{"compound": "ordered BeTe₀.₅S₀.₅", "space_group": "I-42d", "system": "conduction electrons", "method": "HSE06+SOC", "Seebeck coefficient at 900 K and a carrier concentration of 1e+18 cm⁻³ [μV/K]": -608, "Seebeck coefficient at 900 K and a carrier concentration of 1e+19 cm⁻³ [μV/K]": -411, "Seebeck coefficient at 900 K and a carrier concentration of 1e+20 cm⁻³ [μV/K]": -221, "Seebeck coefficient at 900 K and a carrier concentration of 1e+21 cm⁻³ [μV/K]": -75}
{"compound": "La2Bi2Ti3O12", "space_group": "Fmm2", "system": "electrons", "method": "r2SCAN+SOC", "Seebeck coefficient at 900 K and a carrier concentration of 1e+18 cm⁻³ [μV/K]": -576, "Seebeck coefficient at 900 K and a carrier concentration of 1e+19 cm⁻³ [μV/K]": -379, "Seebeck coefficient at 900 K and a carrier concentration of 1e+20 cm⁻³ [μV/K]": -192, "Seebeck coefficient at 900 K and a carrier concentration of 1e+21 cm⁻³ [μV/K]": -87}
{"compound": "MgHfN2", "space_group": "R-3m", "system": "holes", "method": "r2SCAN+SOC", "Seebeck coefficient at 900 K and a carrier concentration of 1e+18 cm⁻³ [μV/K]": 754, "Seebeck coefficient at 900 K and a carrier concentration of 1e+19 cm⁻³ [μV/K]": 557, "Seebeck coefficient at 900 K and a carrier concentration of 1e+20 cm⁻³ [μV/K]": 361, "Seebeck coefficient at 900 K and a carrier concentration of 1e+21 cm⁻³ [μV/K]": 179}
{"compound": "KCa4(BO3)3", "space_group": "Ama2", "system": "holes", "method": "r2SCAN+SOC", "remark": "The holes are so heavy that they may hop rather than move in bands, which the calculation assumes", "Seebeck coefficient at 900 K and a carrier concentration of 1e+18 cm⁻³ [μV/K]": 765, "Seebeck coefficient at 900 K and a carrier concentration of 1e+19 cm⁻³ [μV/K]": 567, "Seebeck coefficient at 900 K and a carrier concentration of 1e+20 cm⁻³ [μV/K]": 368, "Seebeck coefficient at 900 K and a carrier concentration of 1e+21 cm⁻³ [μV/K]": 166}